Computed values

formula & symmetry & method & result \\
\hline
orthorhombic BaAlH$_5$ & Pna2$_1$ & DFT (r2SCAN) & heat capacity at 50 K and constant volume 20.3 J/(mol K); heat capacity at 100 K and constant volume 35.7 J/(mol K); heat capacity at 200 K and constant volume 57.4 J/(mol K); heat capacity at 298 K and constant volume 79.1 J/(mol K); heat capacity at 600 K and constant volume 126.7 J/(mol K); heat capacity at 1000 K and constant volume 152.6 J/(mol K) \\
Cr5Ge3C & P63/mcm & PBEsol+DMFT & γ$_{el}$ 49.806 mJ/(mol K²) \\
tetragonal Y$_2$Rh$_5$Sb$_2$ & P4/mmm & DFT (r2SCAN) & energy above hull (E$_{hull}$) 173 meV per atom; cohesive energy 5.11 eV per atom; total DOS at the Fermi energy 0.70 per eV per atom; unrenormalised electronic heat capacity coefficient 14.76 mJ/(mol K²); calculated density 9.07 g/cm3; DFT+SOC formation energy -0.606 eV per atom \\
orthorhombic Bi$_2$NiO$_6$ & Pnnm & r2SCAN+U & vibrational entropy S$_{vib}$ at T = 50 K 13.5 J/(mol K); vibrational entropy S$_{vib}$ at T = 100 K 47.7 J/(mol K); vibrational entropy S$_{vib}$ at T = 200 K 122.4 J/(mol K); vibrational entropy S$_{vib}$ at T = 298 K 186.3 J/(mol K); vibrational entropy S$_{vib}$ at T = 600 K 324.9 J/(mol K); vibrational entropy S$_{vib}$ at T = 1000 K 434.7 J/(mol K) \\
orthorhombic La$_5$RuZn$_2$ & Pbam & DFT (r2SCAN) & energy above hull (E$_{hull}$) 23 meV per atom; cohesive energy 3.89 eV per atom; total DOS at the Fermi energy 1.01 per eV per atom; unrenormalised electronic heat capacity coefficient 19.04 mJ/(mol K²); calculated density 6.57 g/cm3 \\
orthorhombic NiCu$_6$Ru$_2$ & Immm & PBEsol+DMFT & γ$_{el}$ 38.673 mJ/(mol K²) \\
tetragonal SrNiIn$_5$ & P4/mmm & DFT (r2SCAN) & energy above hull (E$_{hull}$) 63 meV per atom; cohesive energy 2.94 eV per atom; total DOS at the Fermi energy 0.40 per eV per atom; unrenormalised electronic heat capacity coefficient 6.58 mJ/(mol K²); calculated density 7.14 g/cm3 \\
orthorhombic Cr$_2$CoC & Pnma & DFT (r2SCAN) & energy above hull (E$_{hull}$) 82 meV per atom; cohesive energy 4.75 eV per atom; total DOS at the Fermi energy 0.40 per eV per atom; unrenormalised electronic heat capacity coefficient 3.72 mJ/(mol K²); calculated density 7.26 g/cm3 \\
RbMg(CO3)F & P-62m & DFT (r2SCAN) & heat capacity at 50 K and constant volume 35.0 J/(mol K); heat capacity at 100 K and constant volume 68.6 J/(mol K); heat capacity at 200 K and constant volume 104.3 J/(mol K); heat capacity at 298 K and constant volume 123.2 J/(mol K); heat capacity at 600 K and constant volume 151.2 J/(mol K); heat capacity at 1000 K and constant volume 164.5 J/(mol K) \\
LaHfIr2Zn & I-4m2 & DFT (r2SCAN) & energy above hull (E$_{hull}$) 68 meV per atom; cohesive energy 5.96 eV per atom; total DOS at the Fermi energy 0.49 per eV per atom; unrenormalised electronic heat capacity coefficient 5.80 mJ/(mol K²); calculated density 12.53 g/cm3; DFT+SOC formation energy -0.750 eV per atom \\
hexagonal BaPd$_6$Ge$_4$ & P$\bar{6}$m2 & DFT (r2SCAN) & energy above hull (E$_{hull}$) 33 meV per atom; cohesive energy 4.41 eV per atom; total DOS at the Fermi energy 0.39 per eV per atom; unrenormalised electronic heat capacity coefficient 10.2 mJ/(mol K²); calculated density 9.30 g/cm3 \\
tetragonal TaCo$_4$Al$_3$ & I4/mmm & PBEsol+DMFT & γ$_{el}$ 39.344 mJ/(mol K²) \\
YNi4B2 & P42/mnm & DFT (r2SCAN) & energy above hull (E$_{hull}$) 83 meV per atom; cohesive energy 5.42 eV per atom; total DOS at the Fermi energy 0.47 per eV per atom; unrenormalised electronic heat capacity coefficient 7.70 mJ/(mol K²); calculated density 7.49 g/cm3 \\
tetragonal BaAl$_2$Te$_4$ & I422 & PET-OMAD-S (machine-learned potential) & lowest optical-branch frequency at the BZ center (negative for an imaginary mode) 26.23 cm⁻¹; linear CTE α$_{avg}$ (300 K) 18.96 ppm/°C; linear thermal expansivity normal to the c-axis at 300 K 24.47 ppm/°C; linear expansion coefficient α$_{∥c}$ at 300 K 7.935 ppm/°C; heat-capacity-weighted average of the mode Grüneisen parameters at 300 K 1.154; Cp (300 K) 168.70 J/(mol K) \\
tetragonal Eu$_2$GaO$_3$F & P4/nmm & DFT (r2SCAN) & energy above hull (E$_{hull}$) 92 meV per atom; cohesive energy 5.32 eV per atom; total DOS at the Fermi energy 0.22 per eV per atom; unrenormalised electronic heat capacity coefficient 3.64 mJ/(mol K²); calculated density 7.68 g/cm3 \\
monoclinic Fr$_2$NaCu$_2$Cl$_6$ & C2/m & r2SCAN+rVV10 & energy above hull (E$_{hull}$) 27 meV per atom; total DOS at the Fermi energy 0.58 per eV per atom; unrenormalised electronic heat capacity coefficient 15.1 mJ/(mol K²); calculated density 4.29 g/cm3; DFT+SOC formation energy -1.560 eV per atom \\